- BaSe2 (C2/c): r2SCAN+rVV10 elastic constant C11 71.5 GPa, elastic constant C12 23.5 GPa, elastic constant C13 24.7 GPa, elastic constant C22 45.1 GPa, elastic constant C23 29.3 GPa, elastic constant C33 52.9 GPa
- I6Rb2Te (Fm-3m), free holes: r2SCAN with spin–orbit coupling (remark: The undoped crystal's own electrons and holes change the coefficient by 10 μV/K or more up to 10¹⁸ per cm³ at 900 K, and the second set's often at heavier doping and lower temperature too. Those values hang on the gap, and on giving electrons and holes the same relaxation time. r2SCAN usually makes a gap too narrow. HSE06 gives these bands a gap of 1.51 eV) thermopower at 600 K for a doping level of 1e+18 cm⁻³ 720 uV/K, thermopower at 600 K for a doping level of 1e+19 cm⁻³ 522 uV/K, thermopower at 600 K for a doping level of 1e+20 cm⁻³ 325 uV/K, thermopower at 600 K for a doping level of 1e+21 cm⁻³ 133 uV/K
- MAX-phase CGaMo2, (0001) facet, top layer Ga, then Mo and, on the other side, top layer Mo, then C: DFT (r2SCAN) mean surface energy γ 2.37 J m⁻², half the trace of the mean surface stress tensor (tensile positive) 2.1 N/m
- C26H18Mn4N20O10 (P-1): hybrid DFT (HSE06) theoretical direct gap E_g^dir 0.41 eV
- Nb12AlSn3 (Pmmm): DFT (r2SCAN) interband ε_2 averaged over 800–2500 nm 45
- CaIn5PdPt (Imm2): DFT (r2SCAN) elastic constant C11 92.1 GPa, elastic constant C12 59.4 GPa, elastic constant C13 43.8 GPa, elastic constant C22 123 GPa, elastic constant C23 66.5 GPa, elastic constant C33 105 GPa
- Al3Ga2InTe6 (Cm): PET-OMat-S (machine-learned potential) E_f -0.2 eV/atom
- Sr5P8 (C2/m), interstitial H: hybrid DFT (HSE06) transition level (+/−) above E_v 1.24 eV, transition level (+/−) below E_c 0.63 eV
- Mo2S6Se4W3 (Cm), two-dimensional crystal, 1L: PET-OMat-S+D3(BJ) (machine-learned potential) cleavage energy E_cl 0.5 J m⁻²
- Ag2BaS3SeSi (P1): DFT (r2SCAN) electron effective mass at 3° from [101] 0.21 m0, electron effective mass at 4° from [011] 0.28 m0, electron effective mass at 6° from [110] 0.44 m0
- C19H14N2O4 (P-1): r2SCAN+rVV10 convex hull distance ΔE_hull 228 meV atom⁻¹, cohesive energy E_c 5.31 eV/atom, mass density 1.60 g cm⁻³
- C8H12CuN6O6S2 (P21/c): r2SCAN+rVV10 S NQCC (absolute value) 25.3 MHz, S NQR frequency ν_NQR (highest line) 13.1 MHz
- Br4H2PrTb (P-6m2): hybrid DFT (HSE06) (remark: 4f levels left out) theoretical direct gap E_g^dir 4.49 eV
- Nb5Pt (C2/m): PET-OMat-S (machine-learned potential) (remark: without LO-TO splitting) highest phonon wavenumber at q = 0 (without LO–TO splitting) 237 cm^-1
- BiRb2Se4Y (P2/m): r2SCAN+rVV10 Rb root mean square displacement (1D RMSD) at 0 K 0.052 Å, Y root mean square displacement (1D RMSD) at 0 K 0.042 Å, Bi root mean square displacement (1D RMSD) at 0 K 0.037 Å, Se root mean square displacement (1D RMSD) at 0 K 0.044 Å
- Rh5Sb2Y2 (P4/mmm): DFT (r2SCAN) minimum Rh–Sb interatomic distance 2.50 Å, d_NN(Rh–Rh) 2.89 Å, minimum Y–Rh interatomic distance 2.89 Å, minimum Y–Sb interatomic distance 3.37 Å
- La9Mg3Co2 (P-3m1): DFT (r2SCAN) DOS spin polarization at E_F -3 %
- PSi3Te3Y8 (R-3m): r2SCAN+rVV10 minimum Y–Si interatomic distance 2.85 Å, minimum Y–P interatomic distance 2.86 Å, minimum Y–Te interatomic distance 3.10 Å
- CdNiO8S2 (P-3m1): r2SCAN+U E_f -1.5 eV/atom
- CsMoO(P2O7) (P21/c): r2SCAN+U energy separation to the next valence band of the same spin 0.00 eV
- K3PdIn2O6 (C2/m): hybrid DFT (HSE06) theoretical E_g 2.5 eV
- AlPd2SbTi2 (Ama2), at a pressure of 2.5 GPa: r2SCAN0 theoretical direct band gap 1.722 eV
- K2VBr2F4 (Fmmm): r2SCAN+U V_zz at the K nucleus -1.61 ×10²¹ V/m², potassium electric field gradient (EFG) asymmetry parameter 0.02, K NQCC (absolute value) 2.35 MHz, K NQR frequency ν_NQR (highest line) 1.18 MHz, V_zz at the V nucleus -9.98 ×10²¹ V/m², vanadium electric field gradient (EFG) asymmetry parameter 0.14
- Co3Fe6Ni (Amm2): DFT (r2SCAN) magnetic moment 2.3 μB per atom